Simulation summary

compound  space group  theory  result
Fe5NiPt2  Pbam  r²SCAN  volume of the conventional unit cell 205.8 Å³; number of atoms in the cell 16; volume per atom 12.86 Å³
Al$_3$La  Pm-3m  PET-OMat-S (machine-learned potential)  volume of the conventional unit cell (4 atoms) 88.06 Å³; volume per atom 22.02 Å³
MoWSO$_3$  Amm2  PBEsol  volume of the conventional unit cell 150.0 Å³; number of atoms in the cell 12; volume per atom 12.50 Å³
Sc6BSnSi  P-6  PET-OMat-S (machine-learned potential)  volume of the conventional unit cell (9 atoms) 181.3 Å³
Zn$_3$Mg$_5$S$_4$Se$_4$  Cm  PBEsol  volume of the conventional unit cell 732.7 Å³; number of formula units Z 2
InAl$_3$N$_4$  Pm-3m  PBEsol  volume of the conventional unit cell 77.01 Å³; number of formula units Z 1
Ga$_3$CoY$_2$  Cm  PET-OMat-S (machine-learned potential)  volume of the conventional unit cell (12 atoms) 231.9 Å³
Al$_3$AsSb$_2$  Imm2  PET-MAD-S 1.6 (machine-learned potential)  volume of the conventional unit cell 326.4 Å³; number of atoms in the cell 12; volume per atom 27.20 Å³